DFT results

We ran HSE06+SOC on Cd0.3125Mg0.6875S/In0.1875Al0.25Ga0.5625As grown on Ge(110) (remark: this method failed a lab check: barrier for electrons) and found that its CBO (In0.1875Al0.25Ga0.5625As − Cd0.3125Mg0.6875S) is 0.0375 eV.
We ran r2SCAN with HSE06 band edges on S_N in SrSi7N10 (Pc) (2a site at (0.2, 0.16, 0.33)) and found that its zero-phonon line (ZPL) for hole capture at q = -1 is 3.32 eV, its lattice relaxation energy for hole capture by the -1 charge state is 1.40 eV, its mean phonon energy Eph for capture of a hole by the -1 charge state is 66 meV, its classical barrier ΔEb for non-radiative hole capture in the -1 charge state is 0.66 eV, its peak photon energy emitted if hole capture by the -1 charge state is radiative is 1.92 eV and its photoluminescence linewidth at 300 K for recombination of a valence-band hole with the defect in charge state -1 is 0.77 eV.
We ran DFT (r2SCAN) on CaPt2In2 (P2_1/m) and found that its D(EF) is 0.40 per eV per atom.
When Ba2ZrTiN4 (P4mm) is calculated with DFT (r2SCAN), the NLO coefficient d_powder is 22.8 pm/V, the d_max for E(2ω) ∥ E(ω) is 27.4 pm/V and the Miller's delta is 0.097 pm/V.
We ran DFT (r2SCAN) on the (110) surface of Cs2B12H12 (cesium dodecahydro-closo-dodecaborate) (Fm-3) (terminated by H over 2 H, B and B2H2, from the bulk band edges) and found that its surface electron affinity χ is 1.49 eV.
We ran DFT (r2SCAN) on Hf3Pt2 (P-3m1) and found that its DOS within ~0.2 eV of EF is 0.881 states/eV per atom.
We ran r2SCAN+rVV10 on C32H32N2O4S4 (P-1) and found that its average Bader charge of C is 0.16 e, its average Bader charge of H is 0.03 e, its average Bader charge of O is -1.21 e, its average Bader charge of N is -1.26 e and its average Bader charge of S is 0.29 e.
We ran r2SCAN+rVV10 on RbK2MoS4 (C2) and found that its atomic volume is 28.9 Å³ per atom.